Calculated properties

trigonal CoCu2In2 [P3m1], at 4 GPa / DFT-PBEsol (remark: doubtful) / spin polarization near the Fermi level -13.35 % / largest local magnetic moment (spin contribution) 0.274 μB
(100)-oriented tetragonal FeNi5Ga2 surface [I4/mmm], film 9.2 angstroms in thickness / DFT-r2SCAN (remark: doubtful) / spin polarization near the Fermi level -42.25 %
ZrCuF6 [Fm-3m], on the lattice of ZrAuF6 / DFT-r2SCAN / spin polarization near the Fermi level -100 % / largest local magnetic moment (spin contribution) 0.809 μB
rhombohedral Cu2Ti3CrS8 [R-3m] / DFT (LDA) (remark: not the ground state; doubtful) / spin polarization near the Fermi level -0.42 %
(001)-oriented tetragonal U2RuC2 surface [I4/mmm], film 12.3 angstroms in thickness / DFT-r2SCAN (remark: doubtful) / spin polarization near the Fermi level 81.81 %
MnFe6Ge [P-6m2] / DFT-r2SCAN / spin polarization near the Fermi level -38.91 % / largest local magnetic moment (spin contribution) 3.824 μB
cubic Mn2CoSn [F-43m], +1% (111) biaxial strain / WC (remark: doubtful: the run may have ended in a false, metastable or unconverged electronic or spin state) / spin polarization near the Fermi level -58.47 % / largest local magnetic moment (spin contribution) 3.247 μB
hexagonal BaCo3Pb2 [P6/mmm] / LDA (VWN) (remark: doubtful) / spin polarization near the Fermi level -15.50 % / largest local magnetic moment (spin contribution) 0.157 μB